Calculated properties

| Compound | Symmetry | Case | Method | Remark | Formation energy with Fermi level at valence band top (charge +1) [eV] |
|---|---|---|---|---|---|
| Rb2Pt(CN)4 | Imma | Ba on Rb's site, site 4e at 0 0.25 0.72, in equilibrium with the phases into which the crystal would decompose | r²SCAN with HSE06 band edges | further charges may be stable | -2.16 |